Computed values

We ran r2SCAN with HSE06 band edges on Si incorporated on the O sublattice in monoclinic zirconium oxide (P21/c, no. 14) (site 4e at 0.43 0.17 0.66) (remark: further charges may be stable) and found that its full width at half maximum of the emission band at 300 K for hole capture at charge +2 is 0.64 eV.
When Ni7AlAs2 (I4/mmm, no. 139) is calculated with r2SCAN, the real part of the dielectric function at 633 nm is -9.6 and the ε_2 at 633 nm is 19.
We ran r2SCAN on FeIr5 (P-62m, no. 189) and found that its Fe 3d projected DOS at the Fermi level (states/eV per Fe atom) is 0.63 and its Ir 5d projected DOS at the Fermi level (states/eV per Ir atom) is 1.01.
We ran HSE06 on a Ge self-interstitial in lithium metagermanate (Cmc21, no. 36) (remark: further charges may be stable) and found that its E(2+/0) - E_VBM is 3.80 eV and its E_CBM - E(2+/0) is 1.87 eV.
When InBNP (R3m, no. 160) (at 15 GPa) is calculated with r2SCAN, the min. optical phonon freq. at Γ (imag. as negative) is 139.7 cm⁻¹, the direction-averaged lattice contribution to the thermal conductivity at 300 K is 99.92 W m-1 K-1, the κ_L (⊥ c, 300 K) is 118.0 W m-1 K-1, the c-axis lattice thermal conductivity at 300 K is 63.87 W m-1 K-1 and the average lattice thermal conductivity of the isotopically pure crystal at 300 K is 102.1 W m-1 K-1.
When half-Heusler ZrIrSb is calculated with r2SCAN (remark: signs depend on the cell's orientation), the SHG coefficient d14 is -53.2 pm/V.
When Pd(100) [Fm-3m] on a Ba2ZrS4(001) [I4/mmm] substrate is calculated with r2SCAN+rVV10, the smallest cross-interface atomic separation is 2.25 Å and the interfacial dipole shift is 1.89 eV.
We ran r2SCAN on silver antimony diselenide (C2/c, no. 15) and found that its effective hole mass along a direction 13° from the a axis is 0.14 m_e, its hole effective mass along b is 0.37 m_e and its m* of holes at 13° from the normal to (001) is 0.69 m_e.